DFT results

formula & space group & functional & result \\
\hline
LaAuSn & F-43m & DFT-PBEsol & volume of the unit cell 326.9 Å³; number of formula units Z 4 \\
Pb$_2$InUS$_6$ & R3 & r2SCAN+rVV10 & volume of the unit cell (hexagonal axes) 762.9 Å³; number of atoms in the cell 30; volume per atom 25.43 Å³ \\
Al$_3$GaPAs$_3$ & Pm & DFT-PBE & volume of the unit cell 372.0 Å³; number of formula units Z 2 \\
LuZrSbO$_6$ & P312 & vdW-DF-C09 & volume of the unit cell 117.8 Å³; number of atoms in the cell 9 \\
Nb5CrMn4 & P4/mmm & DFT-r2SCAN & volume of the unit cell (Z = 1) 143.5 Å³ \\
CoCr$_2$Te$_4$ & C2/m & DFT-PBEsol & volume of the unit cell (14 atoms) 298.1 Å³ \\
MgPd$_3$ & P6$_3$/mmc & PET-OMat-S (machine-learned potential) & volume of the unit cell 125.3 Å³; number of formula units Z 2 \\
ZrRu$_6$Si$_4$ & P$\bar{6}$m2 & AM05 & volume of the unit cell 153.1 Å³; number of formula units Z 1 \\
Ru$_3$Al$_2$Si$_2$ & I4/mmm & DFT-r2SCAN & volume of the unit cell 180.6 Å³; number of formula units Z 2 \\
Hf3MoN4 & Pm-3m & DFT-r2SCAN & volume of the unit cell 90.64 Å³; number of atoms in the cell 8 \\
In$_2$GaAlSb$_4$ & P$\bar{4}$2m & DFT (LDA) & volume of the unit cell 244.2 Å³; number of formula units Z 1; volume per atom 30.52 Å³ \\
HgGa$_4$As$_4$S & R3m & DFT-r2SCAN & volume of the unit cell (hexagonal axes, 30 atoms) 699.4 Å³ \\
TaSb$_2$N$_3$ & P4/mmm & MACE-MPA-0 (machine-learned potential) & volume of the unit cell 90.79 Å³; number of formula units Z 1 \\
Ti$_2$Ga & Cmcm & DFT-r2SCAN & volume of the unit cell (12 atoms) 193.3 Å³ \\
CrB-type ZrPd & - & PBE0 & volume of the unit cell 151.2 Å³; number of atoms in the cell 8; volume per atom 18.90 Å³ \\
A15 V$_3$Sb & Pm$\bar{3}$n & DFT-PBE & volume of the unit cell (8 atoms) 119.9 Å³ \\
Sn$_4$SeS$_3$ & Pmn2$_1$ & r2SCAN+rVV10 & volume of the unit cell 428.6 Å³; number of atoms in the cell 16 \\
Sr$_2$Zn$_4$AlInSi$_2$ & C2 & OFR2 & volume of the unit cell 398.2 Å³; number of formula units Z 2; volume per atom 19.91 Å³ \\
Cs$_3$KAg$_2$P$_2$ & Pm & PET-MAD-S 1.6+D3(BJ) (machine-learned potential) & volume of the unit cell 258.3 Å³; number of formula units Z 1 \\
Na$_2$W$_4$O$_{13}$ & P$\bar{1}$ & DFT-r2SCAN & volume of the unit cell 489.1 Å³; number of formula units Z 2; volume per atom 12.87 Å³ \\
Sc$_2$Ru$_3$Si & P6$_3$/mmc & DFT-r2SCAN & volume of the unit cell 190.0 Å³; number of atoms in the cell 12 \\
InGa$_3$O$_6$ & Cm & DFT-PBEsol & volume of the unit cell 229.1 Å³; number of formula units Z 2; volume per atom 11.46 Å³ \\
hexagonal ErSi$_2$ & - & r2SCAN+D3 & volume of the unit cell 54.48 Å³; number of atoms in the cell 3 \\
CaBe$_2$As$_2$ & P$\bar{3}$m1 & WC & volume of the unit cell 86.80 Å³; number of formula units Z 1 \\
Mg$_2$Au$_5$Ga & Pbam & DFT-r2SCAN & volume of the unit cell (Z = 2) 274.1 Å³; volume per atom 17.13 Å³ \\
CuMnVS$_4$ & Imma & DFT-r2SCAN & volume of the unit cell 480.2 Å³; number of formula units Z 4 \\
FrRb$_2$Ag$_3$As$_2$ & R$\bar{3}$m & DFT-HSE06 & volume of the unit cell (hexagonal axes) 771.8 Å³; number of atoms in the cell 24; volume per atom 32.16 Å³ \\
HfNbMoAl & F$\bar{4}$3m & DFT-r2SCAN & volume of the unit cell 281.6 Å³; number of atoms in the cell 16 \\
TlBiCl6 & R-3 & vdW-DF3-opt2 & volume of the unit cell (hexagonal axes) 654.5 Å³; number of formula units Z 3 \\
Dy$_4$Po$_3$S$_4$ & C2/m & r2SCAN+rVV10 & volume of the unit cell (Z = 2) 615.8 Å³; volume per atom 27.99 Å³ \\
Ir$_{11}$Zn$_6$B$_5$ & Pmm2 & DFT-r2SCAN & volume of the unit cell (22 atoms) 273.0 Å³; volume per atom 12.41 Å³ \\
BaRhAg2 & R3m & DFT (LDA) & volume of the unit cell (hexagonal axes) 288.3 Å³; number of formula units Z 3; volume per atom 24.02 Å³ \\